GdYAs2 (R-3m, No. 166) was studied in r²SCAN+rVV10, where its distance to the convex hull equals 0.0 meV atom⁻¹, its energy of cohesion equals 5.48 eV atom⁻¹, its Fermi-level density of states equals 0.07 per eV per atom, its γ_bare equals 0.64 mJ/(mol K²) and its volumetric mass density equals 6.63 g/cm^3.
Within r2SCAN meta-GGA, Pd3Sn alloyed with Pb at 2 of 5 Sn positions is found to have a volume change vs. the unreacted elements of -11.3 %, an enthalpy of formation from the elements of -0.455 eV/atom and an E(compound) − E(competing phases) of 0.00089 eV/atom.
Within r²SCAN+rVV10, CuPt3O8 (R-3m, No. 166) is found to have a phonon entropy S_ph(50 K) of 17 J/(mol K), a phonon entropy S_ph(100 K) of 50 J/(mol K), a phonon entropy S_ph(200 K) of 128 J/(mol K), a phonon entropy S_ph(298 K) of 203 J/(mol K), a phonon entropy S_ph(600 K) of 377 J/(mol K) and a phonon entropy S_ph(1000 K) of 522 J/(mol K).
Within r2SCAN meta-GGA, Sc2Mg3Hf2 (Cmmm, No. 65) is found to have a distance to the convex hull of 62 meV atom⁻¹, an energy of cohesion of 3.67 eV atom⁻¹, a Fermi-level density of states of 0.84 per eV per atom, a γ_bare of 13.86 mJ/(mol K²), a volumetric mass density of 5.27 g/cm^3 and a formation energy E_f calculated with spin–orbit coupling (SOC) of 0.037 eV atom⁻¹.
HfCuGaAl (Pmmm) was studied in PET-OMAD-S (machine-learned potential), where its wavenumber of the lowest-lying optical phonon at the Brillouin zone centre (negative if imaginary) equals 93.68 cm⁻¹, its orientation-averaged linear thermal expansion coefficient α_L(300 K) equals 21.37 10⁻⁶/K, its Grüneisen constant γ at 300 K equals 2.863, its C_p(300 K) equals 99.28 J/(mol K) and its entropy at 298.15 K equals 138.60 J/(mol K).
Ti6Fe7Zn5 (P-3m1, No. 164) was studied in r²SCAN+DMFT at 600 K with a fixed double counting, where its minimum of the magnetic-ion character at the VBM and at the CBM (DMFT, 0 if gapless or if the gap is set by a wide band) equals 0.00 % and its electronic heat capacity coefficient by DMFT equals 128 mJ/(mol K²).
Nb2MnIn (P4/mmm, No. 123) (-1% equibiaxial strain in (001)) was studied in PBEsol+DMFT, where its electronic specific heat coefficient equals 10.088 mJ/(mol K²).
Cs2NaHoCl6 (Fm-3m, No. 225) was studied in r²SCAN+rVV10, where its Cv (T = 50 K) equals 125 J/(mol K), its Cv (T = 100 K) equals 188 J/(mol K), its Cv (T = 200 K) equals 228 J/(mol K), its Cv (T = 298 K) equals 239 J/(mol K), its Cv (T = 600 K) equals 247 J/(mol K) and its Cv (T = 1000 K) equals 248 J/(mol K).
Sc6Ti2N7 (Fm-3m) (element: Ti) was studied in r²SCAN, harmonic, at constant volume, where its isochoric heat capacity at 298 K from r2SCAN harmonic lattice dynamics equals 286 J/(mol K).
Within r2SCAN meta-GGA, Ba7In(BO3)6 (R-3, No. 148) is found to have a Cv (T = 50 K) of 157 J/(mol K), a Cv (T = 100 K) of 320 J/(mol K), a Cv (T = 200 K) of 480 J/(mol K), a Cv (T = 298 K) of 570 J/(mol K), a Cv (T = 600 K) of 704 J/(mol K) and a Cv (T = 1000 K) of 758 J/(mol K).
HfNi2Zn (P63/mmc) was studied in r2SCAN meta-GGA, where its distance to the convex hull equals 0.0 meV atom⁻¹, its energy of cohesion equals 4.72 eV atom⁻¹, its Fermi-level density of states equals 0.56 per eV per atom, its γ_bare equals 5.28 mJ/(mol K²), its volumetric mass density equals 10.7 g/cm^3 and its formation energy E_f calculated with spin–orbit coupling (SOC) equals -0.439 eV atom⁻¹.
Within PBEsol+DMFT, BaCaCu4O6 (P21/m, No. 11) (remark: doubtful: the run may have ended in a false, metastable or unconverged electronic or spin state) is found to have an electronic specific heat coefficient of 7.92 mJ/(mol K²).
Within PBEsol+DMFT, Ni2Zn2Ge(10-10) surface (P-3m1, No. 164) (thickness t = 6.8 Å) is found to have an electronic specific heat coefficient of 8.375 mJ/(mol K²).
Ba2CuO2F2 (I4/mmm, No. 139) was studied in r2SCAN meta-GGA, where its Cv (T = 50 K) equals 40.6 J/(mol K), its Cv (T = 100 K) equals 95.2 J/(mol K), its Cv (T = 200 K) equals 140.7 J/(mol K), its Cv (T = 298 K) equals 156.8 J/(mol K), its Cv (T = 600 K) equals 169.4 J/(mol K) and its Cv (T = 1000 K) equals 172.9 J/(mol K).
Within r2SCAN meta-GGA, La2Ir4InSn3 (P-4m2, No. 115) is found to have a distance to the convex hull of 13 meV atom⁻¹, an energy of cohesion of 5.50 eV atom⁻¹, a Fermi-level density of states of 0.66 per eV per atom, a γ_bare of 15.6 mJ/(mol K²), a volumetric mass density of 11.5 g/cm^3 and a formation energy E_f calculated with spin–orbit coupling (SOC) of -0.638 eV atom⁻¹.
Within r2SCAN meta-GGA, IrAuIn3 (P2, No. 3) is found to have a distance to the convex hull of 106 meV atom⁻¹, an energy of cohesion of 3.73 eV atom⁻¹, a Fermi-level density of states of 0.33 per eV per atom, a γ_bare of 3.85 mJ/(mol K²), a volumetric mass density of 10.84 g/cm^3 and a formation energy E_f calculated with spin–orbit coupling (SOC) of -0.177 eV atom⁻¹.
Ti3NbGa2 (P4/mmm, No. 123) was studied in r2SCAN meta-GGA, where its distance to the convex hull equals 111 meV atom⁻¹, its energy of cohesion equals 4.72 eV atom⁻¹, its Fermi-level density of states equals 0.74 per eV per atom, its γ_bare equals 10.50 mJ/(mol K²) and its volumetric mass density equals 6.37 g/cm^3.
Sc4Zr2C3S3 (C2/c, No. 15) was studied in r2SCAN meta-GGA, where its distance to the convex hull equals 26 meV atom⁻¹, its energy of cohesion equals 6.49 eV atom⁻¹, its Fermi-level density of states equals 0.29 per eV per atom, its γ_bare equals 8.2 mJ/(mol K²) and its volumetric mass density equals 4.45 g/cm^3.
Within PBEsol+DMFT, TiGe2 (P21/m) (remark: doubtful: the k-mesh, or the interpolation on it, may be too coarse) is found to have an electronic specific heat coefficient of 2.376 mJ/(mol K²).
ScAuGe (P63mc) was studied in r²SCAN, quasi-harmonic to first order, at constant pressure, with the electrons' part, if any, where its heat capacity at constant pressure at 300 K (r2SCAN) equals 73.2 J/(mol K).
Within r2SCAN meta-GGA, Ca2IrPt3Ga4 (P-4m2, No. 115) is found to have a distance to the convex hull of 0.0 meV atom⁻¹, an energy of cohesion of 4.87 eV atom⁻¹, a Fermi-level density of states of 0.35 per eV per atom, a γ_bare of 8.2 mJ/(mol K²), a volumetric mass density of 10.19 g/cm^3 and a formation energy E_f calculated with spin–orbit coupling (SOC) of -0.881 eV atom⁻¹.
Within r²SCAN, harmonic, NpCuPO (P4/nmm, No. 129) is found to have a phonon entropy at 298 K calculated with r2SCAN of 112.8 J/(mol K), a highest Γ-point phonon frequency without LO-TO splitting (r2SCAN) of 494 cm⁻¹, a frequency of the leading phonon instability in r²SCAN (negative, 0 if no mode is unstable) of 0 cm⁻¹, a lowest zone-centre optical mode frequency calculated with r2SCAN (negative if imaginary) of 85 cm⁻¹, an avg. phonon freq. (DFT, r2SCAN) of 229 cm⁻¹ and a r2SCAN ZPE of 42.6 meV atom⁻¹.
As measured, CaAl12O19 (hibonite, P63/mmc) has a standard entropy of 388.91 J/(mol K) (298 K). Within r2SCAN meta-GGA, calcium hexaaluminate (CaAl12O19) (P63mc, No. 186) is found to have a phonon entropy S_ph(50 K) of 10 J/(mol K), a phonon entropy S_ph(100 K) of 58 J/(mol K), a phonon entropy S_ph(200 K) of 211 J/(mol K), a phonon entropy S_ph(298 K) of 387 J/(mol K), a phonon entropy S_ph(600 K) of 822 J/(mol K) and a phonon entropy S_ph(1000 K) of 1197 J/(mol K).
Within r2SCAN meta-GGA, Pd8Zn2Se (Immm) is found to have a distance to the convex hull of 55 meV atom⁻¹, an energy of cohesion of 3.77 eV atom⁻¹, a Fermi-level density of states of 0.36 per eV per atom, a γ_bare of 9.3 mJ/(mol K²) and a volumetric mass density of 10.49 g/cm^3.